Computed values

## film of Ni(001) on wurtzite-structured AlN(10−10)
r2SCAN+rVV10 results
remark: this method failed its lab check
work of separation: 2.90 J/m2
min(W_sep, 2γ_metal): 2.90 J/m2
equilibrium contact angle: 90 deg

## LiRhO2(10-14) on cubic GeTe(100)
r2SCAN+rVV10 results
work of separation: 1.38 J/m2
shortest nearest-neighbor distance across the interface: 1.93 Å
interface dipole: -0.21 eV

## ZrPtGe(001) on KAgO(110)
r2SCAN+rVV10 results
remark: this method failed a lab check: work of separation
work of separation: 1.13 J/m2

## GeSe(100) on WSe2(0001)
r2SCAN+rVV10 results
work of separation: 0.413 J/m2
shortest nearest-neighbor distance across the interface: 3.44 Å
interface dipole: 0.0478 eV

## CdP2(100) on PrOBr(001)
r2SCAN+rVV10 results
work of separation: 0.24 J/m2
shortest nearest-neighbor distance across the interface: 3.19 Å
interface dipole: 0.41 eV

## Fd-3m LaMg2(100) on Fm-3m ZrN(100)
r2SCAN+rVV10 results
work of separation: 1.81 J/m2
shortest nearest-neighbor distance across the interface: 2.24 Å
ΔΦ (LaMg2 relative to ZrN): 0.839 eV

## ZnSnSb2(100) on CuFeO2(01-12)
r2SCAN+rVV10 results
work of separation: 0.35 J/m2
shortest nearest-neighbor distance across the interface: 2.77 Å
interface dipole: -0.50 eV

## I4/mmm Ba4As2O(110) on R-3 BiI3(01-12)
r2SCAN+rVV10 results
work of separation: 0.778 J/m2
shortest nearest-neighbor distance across the interface: 2.64 Å
interface dipole: -2.79 eV

## Ba3V2O8(0001) on Ba3As2O8(0001)
r2SCAN+rVV10 results
work of separation: 1.38 J/m2
shortest nearest-neighbor distance across the interface: 2.79 Å
interface dipole: -0.0723 eV

## LaCu2(10-10) on AgYTe2(100), lattice match 4
r2SCAN+rVV10 results
remark: this method failed a lab check: work of separation
work of separation: 1.58 J/m2

## Ni(111) on YCu5(0001)
r2SCAN+rVV10 results
work of separation: 3.92 J/m2
shortest nearest-neighbor distance across the interface: 2.46 Å
ΔΦ (Ni relative to YCu5): 0.761 eV

## PdCoO2(0001) on TaS2(0001)
r2SCAN+rVV10 results
work of separation: 3.10 J/m2
shortest nearest-neighbor distance across the interface: 2.25 Å
ΔΦ (PdCoO2 relative to TaS2): -1.75 eV